DFT results

DFT-r2SCAN gives triclinic Co2La4Ca (P-1) an electrons per atom (filled shells, La 5d) of 2.4, a band centre from the Fermi level (filled shells, La 5d) of -1.49 eV, an electrons per atom (filled shells, La 4f) of 0.2, a band centre from the Fermi level (filled shells, La 4f) of -1.40 eV, an electrons per atom (filled shells, Co 3d) of 7.9 and a band centre from the Fermi level (filled shells, Co 3d) of -1.73 eV.

r2SCAN+rVV10 gives rhombohedral Ge2BiSbS5 (R3m) a density of 5.018 g/cm³, a mean distance to the nearest neighbour of 2.622 Å, a lattice constant a of 3.842 Å, a lattice constant c of 49.42 Å and a mean distance from the S site to its first shell of neighbours of 2.762 Å.

r2SCAN+rVV10 predicts that orthorhombic AlYBa2S5 (Cmc21) has a rms displacement along one axis at 0 K (Ba) of 0.040 Å, a rms displacement along one axis at 0 K (Y) of 0.040 Å, a rms displacement along one axis at 0 K (Al) of 0.053 Å and a rms displacement along one axis at 0 K (S) of 0.053 Å.

DFT-r2SCAN gives V2InN (R3m) a density of 7.376 g/cm³, a mean distance to the nearest neighbour of 2.230 Å, a lattice constant a of 2.977 Å, a lattice constant c of 20.30 Å and a mean distance from the V site to its 3 nearest neighbours of 2.011 Å.

r2SCAN+rVV10 predicts that monoclinic La6Sb2PSe3 (C2/m) has an elastic constant (C44) of 70.7 GPa, an elastic constant (C55) of 30.5 GPa, an elastic constant (C66) of 26.7 GPa, an elastic constant (C15) of 20.0 GPa, an elastic constant (C25) of -10.2 GPa and an elastic constant (C35) of -7.6 GPa.

DFT-r2SCAN predicts that monoclinic HfNpCe2N6 (P21/c) has a nearest neighbours (Np–N) of 2.09 Å, a nearest neighbours (Hf–N) of 2.16 Å and a nearest neighbours (Ce–N) of 2.27 Å.

r2SCAN+rVV10 gives rhombohedral UY3Li4Te8 (R-3m) a sizes of spin moments (with spin-orbit coupling, U) of 2.57 μB.

r2SCAN+rVV10 predicts that amorphous Ge7Se69Te24 (remark: a learned potential made the glass) has a density of 4.654 g/cm³, a Young's modulus of 14.317 GPa, a mean coordination of 2.193, a mean bond length of 2.477 Å and a formation energy of 0.035 eV/atom.

DFT-PBEsol predicts that trigonal SnCdSe (P3m1) has a lowest optical phonon at the zone centre (negative if imaginary) of 75.13 cm⁻¹.

r2SCAN+rVV10 predicts that Cmcm NiB(010) deposited on R32 Ni3S2(10-11) has a work of separation of 1.87 J/m², a shortest distance across of 2.07 Å and a contact potential of 0.50 eV.

HSE06+SOC gives holes in triclinic Li3VO4·8H2O (P1) (remark: The holes are so heavy that they may hop rather than move in bands, which the calculation assumes) a Seebeck coefficient at 600 K (doping 1e+18 per cm³) of 828 μV/K, a Seebeck coefficient at 600 K (doping 1e+19 per cm³) of 630 μV/K, a Seebeck coefficient at 600 K (doping 1e+20 per cm³) of 431 μV/K and a Seebeck coefficient at 600 K (doping 1e+21 per cm³) of 233 μV/K.

DFT-r2SCAN predicts that tetragonal MnLa3N5 (I4/mcm) has a density of 6.81 g/cm³, an energy above competing phases of -2 meV/atom, a cohesive energy of 5.57 eV/atom and a states at Fermi level of 0.36 per eV per atom.

r2SCAN+rVV10 shifted to the HSE06 gap gives tetragonal K7O2I2Br (I4/mmm) a refractive index at 589 nm (across c) of 1.73 and a refractive index at 589 nm (along c) of 1.74.

DFT-r2SCAN predicts that the magnesium-magnesium pair (Mg_Hf–Mg_Hf) in HZO (Pc) (an ordered alloy) (remark: the host may rearrange around Mg_Hf–Mg_Hf(-2)) has a binding energy (positive if they attract) (Mg_Hf(-1) + Mg_Hf(-1) → Mg_Hf–Mg_Hf(-2)) of 0.91 eV.

DFT-HSE06 predicts that orthorhombic PtAc2O4 (Cmce) has a calculated least direct gap of 1.63 eV, a calculated band gap with spin-orbit coupling of 1.48 eV and a calculated least direct gap with spin-orbit coupling of 1.48 eV.

r2SCAN+rVV10 gives rhombohedral SnHfO3 (R-3) an energy above hull of 149 meV/atom, a cohesive energy of 6.50 eV/atom, a density of 6.74 g/cm³ and a formation energy with spin-orbit coupling of -2.748 eV/atom.

DFT-r2SCAN predicts that tetragonal GaPd8 (I4/mmm) has a shear modulus of 43.5 GPa, a Young's modulus of 121 GPa, a Poisson ratio of 0.39, a density of 11.5 g/cm³, a hydrostatic bulk modulus of 183 GPa and a universal anisotropy index of 2.2.

DFT-r2SCAN gives monoclinic Pt5As (C2/m) an interband ε2 (0.5 eV) of 114, an interband ε2 (0.75 eV) of 71, an interband ε2 (1 eV) of 59, an interband ε2 (1.25 eV) of 44, an interband ε2 (1.5 eV) of 34 and an interband ε2 (2 eV) of 24.

DFT-HSE06 gives an oxygen-on-selenium substitution in rock-salt barium selenide a transition level above valence band (+2/0) of 0.36 eV and a transition level below conduction band (+2/0) of 2.45 eV.

r2SCAN+rVV10 with HSE06 band edges gives a P42/nmc HfO2(101)/R-3 Ba2BiSbO6(0001) stack a valence offset (film less substrate) of -3.35 eV.

optB86b-vdW predicts that tetragonal ZnCdZrSc (P4mm) has a calculated band gap of 0.00 eV.

DFT-r2SCAN gives nickeline (nickel arsenide) (P63/mmc) a formation energy of -0.29 eV per atom. As measured, it has a formation enthalpy of -72 kJ/mol (hexagonal, 298 K).

r2SCAN+U+rVV10 and HSE06 gives monoclinic MnSO3·3H2O (P21/c) a static dielectric constant of 6.0.

DFT-r2SCAN predicts that tetragonal ZnPd7 (I4/mmm) has a bulk modulus of 179 GPa.

DFT-r2SCAN gives orthorhombic CuPd6Sc5 (Immm) a resistivity times mean free path along worst axis of 11.8 ×10⁻¹⁶ Ω m².

HSE12 gives a (110) film of YbIr (about 12 Å thick) a density of states within about 0.2 eV of the Fermi level of 0.710 states/eV per atom.

r2SCAN+rVV10 predicts that fergusonite LaNbO4 (C2/c) has a shear modulus of 50 GPa and a Young's modulus of 133 GPa.

r2SCAN+rVV10 predicts that ML PbI2 in contact with Nb2CS2 has a unrelaxed work of separation of 0.209 J/m², a spacing of 3.525 Å, a work function of the contact of 5.890 eV and a change of vacuum level on adding the sheet of -0.166 eV.

r2SCAN+SOC gives tetragonal Cu3AgCl4 (I-42m) a valence split off energy of 0.099 eV, a valence spin splitting of 0.00 meV, a valence spin splitting coefficient α of 0.09 eV Å and a conduction spin splitting of 0.00 meV.

DFT-r2SCAN predicts that hexagonal PbCuDy (P63/mmc) has a width of hyperbolic range of 0.10 eV and a mean interband ε2 from 800 to 2500 nm of 29.

r2SCAN+D3(BJ) gives a sheet of tantalum diselenide (two layers, parallel, Se over Se) a work function of 4.78 eV.

r2SCAN+rVV10 predicts that rhombohedral Pa3Tl4LiSe8 (R-3m) has a formation energy of -1.17 eV per atom.